Simulation summary

crystal, space group, functional, cell volume [Å³], number of atoms in the cell
GaSr8Zn2, C2/m, DFT-r2SCAN, 875.4, 22